At the GGA-PBEsol level, Al1 In3 S6 in Cm, No. 8 shows a unit cell volume of 566.7 Å³, a number of formula units Z of 2 and a volume per atom of 28.33 Å³.

According to r²SCAN, Ru2 Ta1 V1 in Fm-3m, No. 225 has a cell volume (16 atoms) of 237.1 Å³.

According to HISS, Co3 Cr2 Mn1 in C2/m, No. 12 has a cell volume of 121.1 Å³, a number of formula units Z of 2 and a volume per atom of 10.09 Å³.

According to RPBE, HfZrN2 in P4/mmm has a cell volume (4 atoms) of 48.40 Å³ and a volume per atom of 12.10 Å³.